Simulation summary

Zr3Si in contact with a-HfO2 by r²SCAN with HSE06 band edges (remark: a learned potential made the glass; doubtful) => p-type barrier height 4.29 eV
spinel CoCr2O4 (Fd-3m, No. 227) by r²SCAN+U => average electron effective mass 0.98 mₑ